Computed values

## Mg3Ti2O7 (space group Cmc21), holes
r²SCAN with spin–orbit coupling results
highest power factor over relaxation time (300 K): 9.8 ×10¹⁰ W/(m K² s)
highest power factor over relaxation time (600 K): 16 ×10¹⁰ W/(m K² s)
highest power factor over relaxation time (900 K): 20 ×10¹⁰ W/(m K² s)

## ZrTaPd14 (space group P4/mmm)
r²SCAN results
interband ε2 (3 eV): 18
interband ε2 (5 eV): 6.3

## triclinic C₉H₁₃CuIN₉S₃ (space group P-1, no. 2)
r²SCAN+rVV10 results
shear modulus: 5.0 GPa
Young's modulus: 13.3 GPa
Poisson ratio: 0.32
density: 2.13 g/cm³
hydrostatic bulk modulus: 12.1 GPa
universal anisotropy index: 1.8

## rhombohedral AgCl₆CrLi₂ (space group R3, no. 146)
r²SCAN+U results
effective density of valence states at 300 K: 5.3e+20 per cm³
distance to the next valence band of its spin: 0.03 eV
distance to the valence top of the other spin: 0.07 eV

## monoclinic Bi₂O₆Te (space group P2₁/c, no. 14), interstitial Te (Teᵢ)
r²SCAN with HSE06 band edges results
remark: further charges may be stable
transition level above valence band (0/-2): 3.50 eV
transition level below conduction band (0/-2): 1.41 eV

## Ca3In2As4 (space group Pnnm)
r²SCAN+rVV10 results
calculated band gap: 0.66 eV

## TlInTeSe4 (space group I-4)
r²SCAN+rVV10 results
bulk modulus: 24 GPa

## face-centered cubic Al(100)/zinc-blende BN(110)
r²SCAN+rVV10 results
shortest distance across: 1.92 Å
interface dipole: -1.03 eV

## tetragonal Ca₂MgP₃Rh₄ (space group P-4m2, no. 115)
r²SCAN results
permittivity at 633 nm (ε1): -1.1
permittivity at 633 nm (ε2): 17

## AlSCl (space group C2/m)
r²SCAN+rVV10 results
electron mass (along b): 0.20 m_e
electron mass (at 10° from the normal to the ab plane): 1.9 m_e
electron mass (at 10° from a): 10 m_e

## orthorhombic CuHfS₄Sc (space group Imma, no. 74)
r²SCAN results
elastic constant (C11): 152 GPa
elastic constant (C12): 49.0 GPa
elastic constant (C13): 64.0 GPa
elastic constant (C22): 135 GPa
elastic constant (C23): 67.5 GPa
elastic constant (C33): 126 GPa

## tetragonal IrPt₄Ti₅ (space group P4/mmm, no. 123)
r²SCAN results
states at Fermi level with spin-orbit coupling: 0.64 per eV per atom
cohesive energy with spin-orbit coupling: 5.98 eV/atom